formula & symmetry & case & functional & D(E) averaged from about 0.2 eV below to about 0.2 eV above E_F [states/eV per atom] \\
\hline
Ti₆AgSn₂ & P-62m & - & optB88-vdW & 1.093 \\
ScPd₆Sb & P4/mmm & +1.2% biaxial strain in the (100) plane & v2-sregTM & 0.357 \\